triclinic BeMnAl$_{2}$O$_{6}$ in P$\bar{1}$ | r²SCAN+U | unit cell volume 170.0 Å³ | number of atoms in the cell 20 | volume per atom 8.500 Å³